CaAl2Bi2 (P6_3/mmc, No. 194) by MACE-MPA-0 (machine-learned potential) => modulus of rigidity (Hill average) 18.97 GPa, Young's modulus (Voigt–Reuss–Hill average) 48.95 GPa, elastic constant C11 68.77 GPa, elastic constant C12 30.45 GPa, elastic constant C13 25.99 GPa, elastic constant C33 52.45 GPa
IrPtCuGa (F-43m, No. 216) by PET-OMAD-S (machine-learned potential) => modulus of rigidity (Hill average) 60.77 GPa, Young's modulus (Voigt–Reuss–Hill average) 166.3 GPa, elastic constant C11 243.5 GPa, elastic constant C12 195.1 GPa, elastic constant C44 110.5 GPa, νH 0.369
Al3GaS4Se2 (Cm, No. 8) by DFT (PBEsol) => modulus of rigidity (Hill average) 19.30 GPa, Young's modulus (Voigt–Reuss–Hill average) 47.34 GPa, maximum zone-centre vibrational frequency of the computational cell 486.8 1/cm, mixing energy relative to Ga2S2Se and Al2S2Se in the I41md structure 1.039 meV atom⁻¹, νH 0.227, longitudinal wave velocity of the polycrystalline aggregate 4.262 km/s
Fe4Cu3Pt2 (Imm2, No. 44) by MACE-MPA-0 (machine-learned potential) => modulus of rigidity (Hill average) 56.59 GPa, Young's modulus (Voigt–Reuss–Hill average) 152.4 GPa, νH 0.347, longitudinal wave velocity of the polycrystalline aggregate 4.595 km/s, transverse acoustic velocity vT in polycrystalline form 2.226 km/s, Debye temperature (elastic) 316.8 K
In5P2AsN2 (R3m, No. 160) by MACE-MPA-0 (machine-learned potential) => modulus of rigidity (Hill average) 27.56 GPa, Young's modulus (Voigt–Reuss–Hill average) 73.21 GPa, elastic constant C11 114.4 GPa, elastic constant C12 50.66 GPa, elastic constant C13 44.89 GPa, elastic constant C33 129.6 GPa
Sr2MgAl3 (Cm) by PET-OMat-S (machine-learned potential) => modulus of rigidity (Hill average) 23.15 GPa, Young's modulus (Voigt–Reuss–Hill average) 57.22 GPa, νH 0.236, longitudinal wave velocity of the polycrystalline aggregate 4.815 km/s, transverse acoustic velocity vT in polycrystalline form 2.831 km/s, Debye temperature (elastic) 311.9 K
HfZrSe2Te2 (P-6m2, No. 187) by rVV10 => modulus of rigidity (Hill average) 11.91 GPa, Young's modulus (Voigt–Reuss–Hill average) 32.04 GPa, elastic constant C11 82.23 GPa, elastic constant C12 34.65 GPa, elastic constant C13 15.05 GPa, elastic constant C33 41.53 GPa
Li7Nb12S24 (P-1, No. 2) by MACE-MPA-0 (machine-learned potential) => modulus of rigidity (Hill average) 29.11 GPa, Young's modulus (Voigt–Reuss–Hill average) 74.59 GPa, νH 0.281, longitudinal wave velocity of the polycrystalline aggregate 4.794 km/s, transverse acoustic velocity vT in polycrystalline form 2.644 km/s, Debye temperature (elastic) 335.2 K
CsHgInBr6 (P312, No. 149) by DFT (LDA) => modulus of rigidity (Hill average) 4.51 GPa, Young's modulus (Voigt–Reuss–Hill average) 12.40 GPa, elastic constant C11 27.77 GPa, elastic constant C12 16.59 GPa, elastic constant C13 14.02 GPa
Cd2HgMgS4 (R3m, No. 160) by PET-OMat-S (machine-learned potential) => modulus of rigidity (Hill average) 17.72 GPa, Young's modulus (Voigt–Reuss–Hill average) 47.81 GPa, elastic constant C11 82.41 GPa, elastic constant C12 41.22 GPa, elastic constant C13 35.49 GPa, elastic constant C33 86.01 GPa
Ti4TaCo5 (P4/mmm, No. 123) by SevenNet-0 (machine-learned potential) => modulus of rigidity (Hill average) 15.62 GPa, Young's modulus (Voigt–Reuss–Hill average) 45.42 GPa, elastic constant C11 171.4 GPa, elastic constant C12 160.1 GPa, elastic constant C13 160.6 GPa, elastic constant C33 185.6 GPa
ScInAl2N4 (I-4, No. 82) by DFT (r2SCAN) => modulus of rigidity (Hill average) 77.61 GPa, Young's modulus (Voigt–Reuss–Hill average) 202.7 GPa, elastic constant C11 245.1 GPa, elastic constant C12 141.8 GPa, elastic constant C13 147.0 GPa
NaAlSe2 (R-3m, No. 166) by MACE-MPA-0 (machine-learned potential) => modulus of rigidity (Hill average) 28.53 GPa, Young's modulus (Voigt–Reuss–Hill average) 71.48 GPa, elastic constant C11 102.3 GPa, elastic constant C12 33.64 GPa, elastic constant C13 20.78 GPa, elastic constant C33 83.31 GPa
SrN6 (Fddd, No. 70) by DFT (PBEsol) => modulus of rigidity (Hill average) 18.25 GPa, Young's modulus (Voigt–Reuss–Hill average) 47.78 GPa, νH 0.309, longitudinal wave velocity of the polycrystalline aggregate 4.878 km/s, transverse acoustic velocity vT in polycrystalline form 2.565 km/s
HgBe3S3Se (Pmm2, No. 25) by PET-OMat-S (machine-learned potential) => modulus of rigidity (Hill average) 44.15 GPa, Young's modulus (Voigt–Reuss–Hill average) 110.7 GPa, νH 0.254, longitudinal wave velocity of the polycrystalline aggregate 5.337 km/s, transverse acoustic velocity vT in polycrystalline form 3.065 km/s, Debye temperature (elastic) 388.3 K
BaMg2Cu (R3m, No. 160) by MACE-MPA-0 (machine-learned potential) => modulus of rigidity (Hill average) 12.37 GPa, Young's modulus (Voigt–Reuss–Hill average) 31.73 GPa, elastic constant C11 45.44 GPa, elastic constant C12 21.40 GPa, elastic constant C13 13.71 GPa, elastic constant C33 34.53 GPa